r²SCAN+rVV10 run on TiTe2 [R-3m] finished: position of the reflectivity dip = 640 nm, dip reflectance = 28 %
r²SCAN+U run on NbVO4 [P21/c] finished: modulus of elasticity in shear = 84.8 GPa, elastic modulus (E) = 222 GPa, transverse contraction ratio = 0.31, D_calc = 5.24 g cm⁻³, K = 193 GPa, universal anisotropy factor AU = 0.30
DFT-r2SCAN run on ScZr2Ir3 [P-3m1] finished: real permittivity ε′ at 633 nm = -2.1, imaginary part of the dielectric function at 633 nm = 8.7
r²SCAN+rVV10 run on Ge7Si9 [P1] finished: volume = 21.1 Å^3/atom
DFT-r2SCAN run on KLi6TaO6 [R-3m, no. 166] finished: single-axis rms displacement u_rms (K, 298 K) = 0.122 Å, single-axis rms displacement u_rms (Li, 298 K) = 0.097 Å, single-axis rms displacement u_rms (Ta, 298 K) = 0.061 Å, single-axis rms displacement u_rms (O, 298 K) = 0.080 Å
DFT-r2SCAN run on CaNi2GeN [Cmcm] finished: volume = 13.6 Å^3/atom
r²SCAN+rVV10 run on amorphous As5S85Se10 (remark: a learned potential made the glass) finished: average Born effective charge of As = 1.41 e, average Born effective charge of S = -0.09 e, average Born effective charge of Se = 0.12 e
DFT-r2SCAN run on Ca3La [P4/nmm, no. 129] finished: theoretical bandgap = 0.00 eV
DFT-r2SCAN run on Pd9AlIn2 [Immm, no. 71], +1.6% (001) biaxial strain finished: theoretical bandgap = 0.00 eV
DFT-PBEsol run on RbCdClBr2 [P21/m], +0.75% biaxial strain in the (001) plane finished: strain energy per atom = 0.232 meV atom⁻¹, average in-plane normal stress (+ tensile, − compressive) = 0.154 GPa
r²SCAN+rVV10 shifted to the HSE06 gap run on C20H10F6 [C2/c] finished: refractive index at 589 nm for light polarized at 54° to a = 1.51, index of refraction along b at a wavelength of 589 nm = 2.04, n (λ = 589 nm, E at 25° to c) = 2.33
r²SCAN+U run on BaTaV2O8 [P1, no. 1] finished: average Bader charge of Ba = 1.68 e, average Bader charge of Ta = 3.04 e, average Bader charge of V = 2.22 e, average Bader charge of O = -1.15 e